Crystal & Space group & Functional & Remark & Result \\
\hline
Mg2Pd3Cu & P4/mmm & DFT-r2SCAN & - & energy above hull 13 meV/atom; cohesive energy 3.82 eV/atom; states at Fermi level 0.29 per eV per atom; unenhanced Sommerfeld coefficient 4.08 mJ/(mol K²); density 8.10 g/cm³ \\
Pd8ZnIn2 & C2/m & DFT-r2SCAN & - & energy above hull 65 meV/atom; cohesive energy 3.98 eV/atom; states at Fermi level 0.35 per eV per atom; unenhanced Sommerfeld coefficient 9.1 mJ/(mol K²); density 11.06 g/cm³ \\
OsRuNd$_2$P$_2$O$_2$ & #115 & DFT-r2SCAN & 4f levels left out & energy above hull 0.0 meV/atom; states at Fermi level 0.23 per eV per atom; unenhanced Sommerfeld coefficient 4.40 mJ/(mol K²); density 8.32 g/cm³; formation energy with spin-orbit coupling -2.097 eV/atom \\
In$_7$Pt$_2$La & #139 & DFT-r2SCAN & - & energy above hull 0.0 meV/atom; cohesive energy 3.83 eV/atom; states at Fermi level 0.31 per eV per atom; unenhanced Sommerfeld coefficient 7.3 mJ/(mol K²); density 9.32 g/cm³; formation energy with spin-orbit coupling -0.609 eV/atom \\
MnCoPtAl & F-43m & DFT-r2SCAN & - & energy above hull 0.0 meV/atom; cohesive energy 5.02 eV/atom; states at Fermi level 0.21 per eV per atom; unenhanced Sommerfeld coefficient 2.00 mJ/(mol K²); density 10.54 g/cm³; formation energy with spin-orbit coupling -0.704 eV/atom \\
Ag$_5$Pd$_2$ & #15 & DFT-r2SCAN & - & energy above hull 13 meV/atom; cohesive energy 3.28 eV/atom; states at Fermi level 0.27 per eV per atom; unenhanced Sommerfeld coefficient 4.41 mJ/(mol K²); density 10.79 g/cm³ \\
AlGa$_2$AgBa & #119 & DFT-r2SCAN & - & energy above hull 32 meV/atom; cohesive energy 3.22 eV/atom; states at Fermi level 0.37 per eV per atom; unenhanced Sommerfeld coefficient 4.40 mJ/(mol K²); density 5.98 g/cm³ \\
GaAu$_3$Sc$_4$ & #166 & DFT-r2SCAN & - & energy above hull 10 meV/atom; cohesive energy 4.46 eV/atom; states at Fermi level 0.61 per eV per atom; unenhanced Sommerfeld coefficient 11.44 mJ/(mol K²); density 9.05 g/cm³; formation energy with spin-orbit coupling -0.832 eV/atom \\